DFT results

compound	symmetry	functional	result
C14H11ClN2OS	P-1	r2SCAN+rVV10	NN C–Cl separation 1.74 Å
Ru5CrTi6	Immm	r2SCAN	NN Ti–Ru separation 2.64 Å; NN Ti–Cr separation 2.66 Å
Cs2GeSe4	C2/m	r2SCAN+rVV10	NN Ge–Se separation 2.28 Å; shortest Se–Se bond length 2.37 Å; NN Cs–Se separation 3.63 Å
ZrRb2Cl2F4	C2/m	r2SCAN	NN Zr–F separation 2.00 Å; NN Zr–Cl separation 2.53 Å; NN Rb–F separation 2.87 Å
GaPdSi	F-43m	r2SCAN	NN Pd–Ga separation 2.53 Å; NN Pd–Si separation 2.53 Å
ordered AmZr0.5Ti0.5O3	I4/m	r2SCAN+U	NN Ti–O separation 1.99 Å; NN Zr–O separation 2.09 Å; NN Am–O separation 2.55 Å
Au2La2Si3	Cmcm	r2SCAN	shortest Si–Si bond length 2.35 Å; NN Au–Si separation 2.54 Å; NN La–Au separation 3.14 Å; NN La–Si separation 3.19 Å
Cs2CrBr6	Fm-3m	r2SCAN+U+rVV10	NN Cr–Br separation 2.51 Å; NN Cs–Br separation 3.73 Å